crystal & symmetry & method & result \\
\hline
tetragonal ordered Zr0.5Ti0.5GeTe & No. 99 & r2SCAN+rVV10 & nearest-neighbour Ge–Ge distance 2.61 angstrom; NN Ti–Ge separation 2.73 angstrom; NN Zr–Ge separation 2.86 angstrom; NN Ti–Te separation 2.88 angstrom; NN Zr–Te separation 2.93 angstrom \\
monoclinic EuF5Lu & No. 15 & DFT (r2SCAN) & NN Lu–F separation 2.20 angstrom; NN Eu–F separation 2.54 angstrom \\
hexagonal C2GaPV4 & No. 187 & DFT (r2SCAN) & NN V–C separation 2.01 angstrom; NN V–P separation 2.39 angstrom; NN V–Ga separation 2.70 angstrom \\
hexagonal BaCa11 & No. 191 & DFT (r2SCAN) & nearest-neighbour Ca–Ca distance 3.68 angstrom; nearest-neighbour Ba–Ba distance 3.89 angstrom \\
monoclinic C9H4N3OSTl & No. 14 & r2SCAN+rVV10 & NN C–H separation 1.08 angstrom; NN C–N separation 1.16 angstrom; NN O–N separation 1.29 angstrom; nearest-neighbour C–C distance 1.39 angstrom; NN C–S separation 1.73 angstrom; NN Tl–O separation 2.63 angstrom \\
Ge3F8 & P21/c & r2SCAN+rVV10 & NN Ge–F separation 1.77 angstrom \\
monoclinic CuIrTe4 & No. 12 & r2SCAN+rVV10 & NN Cu–Te separation 2.56 angstrom; NN Ir–Te separation 2.62 angstrom \\
monoclinic CuCm4O7 & No. 12 & DFT (r2SCAN) & NN Cu–O separation 1.93 angstrom; d_NN(Cm–O) 2.23 angstrom \\
tetragonal Cl5Cs2FSi & No. 107 & r2SCAN+rVV10 & NN Si–F separation 1.65 angstrom; NN Si–Cl separation 2.24 angstrom; NN Cs–Cl separation 3.54 angstrom \\
triclinic Pd5Pt5V & No. 1 & DFT (r2SCAN) & NN V–Pd separation 2.67 angstrom; NN V–Pt separation 2.67 angstrom; NN Pd–Pt separation 2.69 angstrom; nearest-neighbour Pt–Pt distance 2.74 angstrom \\
tetradymite (Bi14S8Te13) & No. 148 & r2SCAN+rVV10 & NN Bi–S separation 2.74 angstrom; NN Bi–Te separation 3.01 angstrom \\
triclinic C12H9BrCl2N2O4 & No. 2 & r2SCAN+rVV10 & NN C–Br separation 1.86 angstrom \\
CrRhPdPt & P4mm & DFT (r2SCAN) & NN Cr–Rh separation 2.61 angstrom; NN Cr–Pt separation 2.67 angstrom; nearest-neighbour Pd–Pd distance 2.71 angstrom \\
cubic ClCu6GaO8 & No. 225 & DFT (r2SCAN) & NN Cu–O separation 1.88 angstrom; NN Ga–O separation 2.16 angstrom; NN Cu–Cl separation 3.17 angstrom \\
BaLa4Si3O13 & P63 & DFT (r2SCAN) & NN Si–O separation 1.62 angstrom; NN La–O separation 2.31 angstrom; NN Ba–O separation 2.67 angstrom \\
triclinic AmCr2F12 & No. 2 & r2SCAN+U+rVV10 & NN Cr–F separation 1.71 angstrom; NN Am–F separation 2.15 angstrom \\
cubic Ir7Zn & No. 225 & DFT (r2SCAN) & nearest-neighbour Ir–Ir distance 2.71 angstrom; NN Ir–Zn separation 2.71 angstrom \\
cubic AlMgY2 & No. 225 & DFT (r2SCAN) & NN Y–Al separation 3.19 angstrom; NN Y–Mg separation 3.19 angstrom \\
TlPb2PuCl8 & P2/m & r2SCAN+U & NN Pu–Cl separation 2.72 angstrom; NN Pb–Cl separation 2.82 angstrom; NN Tl–Cl separation 3.12 angstrom \\
monoclinic Mn2Se8Zr3 & No. 12 & r2SCAN+rVV10 & NN Mn–Se separation 2.62 angstrom; NN Zr–Se separation 2.63 angstrom \\
Rb2CePu2S6 & C2/m & r2SCAN+rVV10 & NN Pu–S separation 2.76 angstrom; NN Ce–S separation 2.79 angstrom; NN Rb–S separation 3.35 angstrom \\
LiLaHf2N4 & Cmcm & DFT (r2SCAN) & NN Li–N separation 1.89 angstrom; NN Hf–N separation 2.15 angstrom; NN La–N separation 2.47 angstrom \\
monoclinic MgSe2 & No. 12 & r2SCAN+rVV10 & nearest-neighbour Se–Se distance 2.38 angstrom; NN Mg–Se separation 2.71 angstrom \\
RbAc2CoO5 & P4/mbm & r2SCAN+U & NN Co–O separation 1.84 angstrom; NN Ac–O separation 2.51 angstrom; NN Rb–O separation 2.90 angstrom \\
C7H9CuIN & C2/c & r2SCAN+rVV10 & NN H–C separation 1.09 angstrom; NN N–C separation 1.34 angstrom; nearest-neighbour C–C distance 1.39 angstrom; NN N–Cu separation 2.00 angstrom; NN Cu–I separation 2.62 angstrom \\
orthorhombic AuCdFrS2 & No. 67 & r2SCAN+rVV10 & NN Au–S separation 2.32 angstrom; NN Cd–S separation 2.59 angstrom; NN Fr–S separation 3.59 angstrom \\
La6ScAg5 & Cmmm & DFT (r2SCAN) & NN La–Ag separation 3.13 angstrom; NN La–Sc separation 3.39 angstrom \\
rhombohedral NiO6RbS2 & No. 148 & r2SCAN+U & NN S–O separation 1.50 angstrom; NN Ni–O separation 2.04 angstrom; NN Rb–O separation 2.99 angstrom \\
C12H9NO4S2 & P-1 & r2SCAN+rVV10 & NN H–N separation 1.02 angstrom; NN C–H separation 1.08 angstrom; nearest-neighbour C–C distance 1.38 angstrom; NN O–S separation 1.43 angstrom \\
trigonal Ag4Li3Zn2 & No. 164 & DFT (r2SCAN) & NN Ag–Zn separation 2.70 angstrom; NN Li–Ag separation 2.70 angstrom; nearest-neighbour Li–Li distance 2.71 angstrom \\
tetragonal Ba2CuPd3Sb4 & No. 115 & DFT (r2SCAN) & NN Cu–Sb separation 2.72 angstrom; NN Pd–Sb separation 2.72 angstrom; NN Ba–Pd separation 3.54 angstrom \\
RbCuPuTeSe2 & P21/m & r2SCAN+rVV10 & NN Cu–Se separation 2.50 angstrom; NN Cu–Te separation 2.61 angstrom; NN Pu–Se separation 2.82 angstrom; NN Rb–Se separation 3.43 angstrom \\